Computed values

We ran PBEsol + SOC on Pt$_5$AgSi (#123) and found that its plasma energy is 4.7 eV, its root mean square Fermi speed is 0.46 ×10⁶ m/s, its states of both spins at Fermi level is 0.60 per eV per atom, its electron phonon coupling lambda is 0.28, its transport electron phonon coupling is 0.28 and its phonon energy below which half of the transport coupling lies is 11 meV.
When La$_3$Pt$_2$CuIn$_3$ (#189) is calculated with r2SCAN, the plasma energy (a) is 2.5 eV and the plasma energy (c) is 4.9 eV.